Ca2Zn2SiGa (space group P-6m2) was studied in PBEsol, where its density of states within about 0.2 eV of the Fermi level equals 0.442 states/eV per atom, its shear modulus (Hill average) equals 43.30 GPa, its Young's modulus (Hill average) equals 102.8 GPa, its elastic constant C11 equals 151.2 GPa, its elastic constant C12 equals 29.30 GPa and its elastic constant C13 equals 33.09 GPa.
hexagonal NiMn3 (space group P63/mmc) was studied in r2SCAN, where its density of states within about 0.2 eV of the Fermi level equals 0.614 states/eV per atom.
Within r2SCAN, the (110) surface of TaNbMoMn (space group P4mm) (6.6 Å film) (remark: doubtful: the cells may be in different spin or electronic states, so their differences needn't come from the stated change) is found to have a density of states within about 0.2 eV of the Fermi level of 0.810 states/eV per atom.
Within LDA, rhombohedral Cu3ZnMg2 (space group R-3m) is found to have a density of states within about 0.2 eV of the Fermi level of 0.376 states/eV per atom.
Within LDA, hexagonal Pt5W (space group P-62m) is found to have a density of states within about 0.2 eV of the Fermi level of 1.101 states/eV per atom.
Within vdW-DF-cx, tetragonal Ti2PdFe (space group P4/mmm) is found to have a density of states within about 0.2 eV of the Fermi level of 1.039 states/eV per atom, a mean Fermi velocity of 3.544 10⁵ m/s, a spin polarisation near the Fermi level of 9.56 % and a largest spin moment on one atom of 0.882 μB.
cubic Cu4AgDy (space group F-43m) (biaxially strained by +1% in the (111) plane) was studied in HSE06 (remark: doubtful: the cells may be in different spin or electronic states, so their differences needn't come from the stated change), where its density of states within about 0.2 eV of the Fermi level equals 0.395 states/eV per atom, its spin polarisation near the Fermi level equals -24.12 % and its largest spin moment on one atom equals 5.105 μB.
tetragonal TaMgN2 (space group I41/amd) was studied in HSEsol+SOC, where its density of states within about 0.2 eV of the Fermi level equals 0.166 states/eV per atom.
Within r2SCAN, the (10-10) surface of ZnIr2Sn2 (space group P-3m1) (11.3 Å film) is found to have a density of states within about 0.2 eV of the Fermi level of 0.428 states/eV per atom.
Within optPBE-vdW, a (100) film of Mg4CuZn (about 13 Å thick, with Cd for the outermost Mg) is found to have a density of states within about 0.2 eV of the Fermi level of 0.383 states/eV per atom.
Within r2SCAN, orthorhombic NiPtMo2 (space group Pmm2) is found to have a density of states within about 0.2 eV of the Fermi level of 0.759 states/eV per atom, a mean Fermi velocity of 3.544 10⁵ m/s, a Drude plasma energy (mean over directions) of 5.034 eV and a resistivity times mean free path, ρλ (mean over directions) of 9.095 10⁻¹⁶ Ω m².
Within HSE06, rhombohedral Ga5P4As (space group R-3m) (in the In5P4As lattice) (remark: doubtful) is found to have a density of states within about 0.2 eV of the Fermi level of 0.369 states/eV per atom.
Within r2SCAN+SOC, cubic InCu2Ta (space group Fm-3m) (biaxially strained by +2% in the (110) plane) is found to have a density of states within about 0.2 eV of the Fermi level of 0.441 states/eV per atom and a mean Fermi velocity of 3.440 10⁵ m/s.
rhombohedral barium hexafluoroiridate(IV) (space group R-3m) was studied in PBEsol, where its density of states within about 0.2 eV of the Fermi level equals 0.930 states/eV per atom, its spin polarisation near the Fermi level equals -97.77 % and its largest spin moment on one atom equals 0.693 μB.
The (11-20) surface of WC-type HfS (space group P-6m2) (11.7 Å film) was studied in WC, where its density of states within about 0.2 eV of the Fermi level equals 0.667 states/eV per atom.
B2 WMo was studied in HSE12s, where its density of states within about 0.2 eV of the Fermi level equals 0.417 states/eV per atom and its mean Fermi velocity equals 6.573 10⁵ m/s.